According to r2SCAN+U, orthorhombic CoLa2O4 has a bulk over shear modulus of 2.16, a longitudinal sound speed of 5.65 km/s, a transverse sound speed of 3.02 km/s, a mean sound speed of 3.38 km/s, a Debye temperature of 418 K and a minimum lattice thermal conductivity of 1.1 W/(m K).

At the DFT-HSE06 level, a vacancy of O next to a vacancy of O in cubic Y2O3 [Ia-3] shows a binding energy (positive if they attract) (Fermi level at the host's own trapped hole's level) of -0.97 eV, a binding energy (positive if they attract) (Fermi level at mid-gap) of -0.52 eV, a binding energy (positive if they attract) (Fermi level at the conduction band's bottom) of -0.04 eV and a binding energy (positive if they attract) (between neutral defects) of 0.05 eV.

According to DFT-r2SCAN, skutterudite Ir2Sn3Te3 has an energy of formation of -0.45 eV per atom.

According to r2SCAN+rVV10, PdSrGe3 [I4mm, tetragonal] has a volume of 20.4 Å³ per atom.

At the DFT-r2SCAN level, Pu2Ca3SrN6 [C2/m, monoclinic] shows a volume of 15.5 Å³ per atom.

According to DFT-r2SCAN, InZr2B2 [Cmmm, orthorhombic] has a states at the Fermi level per eV per atom of its element (Zr 4d) of 0.58, a states at the Fermi level per eV per atom of its element (In 5s) of 0.051, a states at the Fermi level per eV per atom of its element (In 5p) of 0.20 and a states at the Fermi level per eV per atom of its element (B 2p) of 0.095.

According to DFT-r2SCAN, Ni2CuZn [P4/mmm] has an absorption of a small sphere in water (400 to 700 nm) of 21 μm²/μm³ and an absorption of a small sphere in water (700 to 1350 nm) of 4.5 μm²/μm³.

At the SevenNet-l3i5 (machine-learned potential) level, PrTeF [P4/nmm] shows a lowest optical phonon at the zone centre (negative if imaginary) of 65.64 cm⁻¹.

At the HSE06+D3 level, C8H26Al2N4 [P-1, triclinic] (pressure: 1.5 GPa) shows a lattice constant a of 5.849 Å, a lattice constant b of 6.597 Å, a lattice constant c of 8.335 Å, a density of 1.287 g/cm³, a mean distance to the nearest neighbour of 1.178 Å and a shortest distance from H to its first shell of neighbours of 1.089 Å.

According to DFT-r2SCAN, MoI3 [Pmmn] has a largest spin moment on one atom of 2.196 μB.

According to DFT-r2SCAN, SrYO4B [Pnma, orthorhombic] has a shear modulus of 45.7 GPa, a Young's modulus of 119 GPa, a Poisson ratio of 0.31, a density of 4.36 g/cm³, a hydrostatic bulk modulus of 101 GPa and a universal anisotropy index of 0.70.

At the r2SCAN+rVV10 level, amorphous C57Si32H11 at 2.362 g/cm³ (remark: a learned potential made the glass) shows a Cahill-Pohl minimum thermal conductivity at 300 K of 1.6 W/(m K), a Cahill-Pohl minimum thermal conductivity at high temperature of 2.3 W/(m K), a longitudinal speed of sound of 9.55 km/s and a transverse speed of sound of 5.75 km/s.

At the HSE06@PBE level, the (110) surface of Rb2SiF6 [Fm-3m, cubic] (5.9 Å thick film) shows a calculated band gap of 8.63 eV.

At the r2SCAN+rVV10 level, Ba2YInS5 [Cmc21] (at 600 K) shows a cubic forces at classical thermal displacements percent of harmonic of 29, a four phonon percent of heat carrying phonons scattering of 11 and a tunnelling percent of conductivity of 16.

According to r2SCAN+rVV10 with HSE06 band edges, F_Te in Sr3TeS2 [Immm, orthorhombic] has a zero phonon line (hole capture at charge 0) of 2.25 eV and a mean phonon energy (hole capture at charge 0) of 22 meV.

At the DFT-HSE06 level, RbO2 [Immm, orthorhombic] shows a sizes of the largest moments within atomic spheres (O) of 0.32 μB.

According to r2SCAN with HSE06's shift, amorphous Ge31As26S23Se20 (remark: a learned potential made the glass; this method failed a lab check: Tauc gap, between like materials) has a calculated Tauc gap of 1.072 eV.

According to DFT-r2SCAN, CoGe2 [I4/mcm, tetragonal] has a volume of 13.7 Å³ per atom.

According to r2SCAN with HSE06 band edges, Ti_Ta in Ta2CdBa3O9 [P-3m1, trigonal] (at the allowed chemical potentials that minimize its formation energy) has a formation energy with Fermi level at valence band top (charge +1) of -0.28 eV, a formation energy with Fermi level at valence band top (charge 0) of 1.09 eV and a formation energy with Fermi level at valence band top (charge -1) of 2.09 eV.

At the B1WC level, neutral V_I (site 2 of 2) in TlLaNa2I6 [R3, rhombohedral] (30-atom supercell) shows a calculated widest gap near the Fermi level of 2.416 eV, a calculated gap between filled and empty levels of 1.318 eV, a net spin moment of the cell of 1 μB and a largest spin moment on one atom of 0.151 μB.

According to r2SCAN and r2SCAN+rVV10, Sn6TiF16 [C2/c, monoclinic] has an electronic permittivity of 3.28, an ionic permittivity of 18.9, a refractive index of 1.81, a birefringence of 0.057, a reflectance below the gap of 0.083 and an electronic polarisability of 37.9 Å³ per formula unit.

At the r2SCAN+rVV10 level, InYSeS [R3m, rhombohedral] shows a bulk over shear modulus of 1.92, a longitudinal sound speed of 3.54 km/s, a transverse sound speed of 1.96 km/s, a mean sound speed of 2.19 km/s, a Debye temperature of 217 K and a minimum lattice thermal conductivity of 0.46 W/(m K).

At the PET-OMat-S (machine-learned potential) level, Co6Ir3MoNb2 [Pmmm, orthorhombic] ((001) biaxial strain, ε = -1.2%) shows a volume of 12.9 Å³ per atom.

At the DFT-r2SCAN level, Zn3CoZr2 [R-3m, rhombohedral] shows a plasma frequency of 3.82 eV, a rms Fermi velocity of 4.52 ×10⁵ m/s, a resistivity times mean free path of 16.2 ×10⁻¹⁶ Ω m², a lowest plasma frequency of 3.58 eV, a highest plasma frequency of 4.27 eV and a resistivity times mean free path along best axis of 13.2 ×10⁻¹⁶ Ω m².